First-principles data

At the DFT-PBEsol level, BaMgAl3 [I-4m2] (+2% uniaxial strain along [100], other dimensions held) shows a density of states N(E) averaged over approximately E_F ± 0.2 eV of 0.369 states/eV per atom, an E(ε) − E(0) of 2.539 meV per atom and an applied uniaxial stress (σ > 0 for tension) of 1.634 GPa.

At the DFT-r2SCAN level, monoclinic Ca2SiS4 [No. 4] shows a computed minimum direct band gap of 3.37 eV.

According to DFT-r2SCAN, hexagonal SnGa5SrBa4 [No. 187] has a shortest Ga–Ga bond length of 2.66 Å, a minimum barium–gallium bond distance d_min of 3.44 Å and a minimum strontium–tin bond distance d_min of 3.44 Å.

According to DFT-r2SCAN, SrRuRhB2 [I-4m2] has an elastic stiffness C11 of 238 GPa, an elastic stiffness C12 of 79.1 GPa, an elastic stiffness C13 of 40.3 GPa, an elastic stiffness C33 of 127 GPa, an elastic stiffness C44 of 23.2 GPa and an elastic stiffness C66 of 128 GPa.

According to r²SCAN+rVV10, triclinic OsAg24P7Te32 [No. 1] has a total magnetic moment per atom of 0.00 μB per atom.

At the PET-OMat-S (machine-learned potential) level, Hf2Ta2CN3 [P-3m1] shows a wavenumber of the lowest-lying optical phonon at the Brillouin zone centre (negative if imaginary) of 78.46 cm^-1.

At the DFT-r2SCAN level, the 193Ir nuclear gamma resonance (NGR) spectrum of monoclinic IrRh2Co [No. 8] shows an Ir Mössbauer shift δ (w.r.t. Ir metal) of 0.84 mm/s.

At the DFT-PBEsol level, BaPbS2 [Pm] (remark: without LO-TO splitting) shows a highest optical phonon frequency at Γ of 205 cm^-1.

At the DFT-r2SCAN level, tetragonal CoLaAsN [No. 129] shows a local magnetic moment on Co of 0.65 μ_B.

At the r²SCAN+U level, MnIrO4 [Pnc2] shows a computed band gap of 0.00 eV.

At the HSE06 with spin–orbit coupling level, orthorhombic Ba2Si [No. 62] shows a n_i at 300 K of 1.4e+16 cm⁻³, a n_i at 600 K of 1.1e+18 cm⁻³ and a n_i at 900 K of 7.2e+18 cm⁻³.

According to DD-RSH-CAM, Sn_i in orthorhombic Sn2MgO3 [No. 62] (remark: further charges may be stable) has a (+2/+4) transition level above the valence band of 0.23 eV, a (+2/+4) transition level below the conduction band of 1.66 eV, a (0/+2) transition level above the valence band of 1.15 eV and a (0/+2) transition level below the conduction band of 0.74 eV.

At the DFT-r2SCAN level, monoclinic ScAgSrSe3 [No. 12] shows a convex hull distance ΔE_hull of 37 meV per atom, an atomization energy per atom of 4.33 eV/atom and a ρ of 5.36 g/cm³.

According to r²SCAN+rVV10, Rb2SnAsH [P21/m] has an effective electron mass in the b direction of 0.11 mₑ, an electron mass 12° off the c-axis of 0.30 mₑ and a m_e* at 12° from the (100) plane normal of 1.7 mₑ.

According to DFT-r2SCAN, orthorhombic HfY3As4 [No. 65] has an interband part of Im ε(ω) at a photon energy of 3 eV of 11 and an interband part of Im ε(ω) at a photon energy of 5 eV of 10.

According to DFT-PBEsol, trigonal Ga2Co3Mn [No. 164] (under uniaxial strain of -1.2% in the [1-100] direction) has a volume per atom of 11.3 Å³ per atom.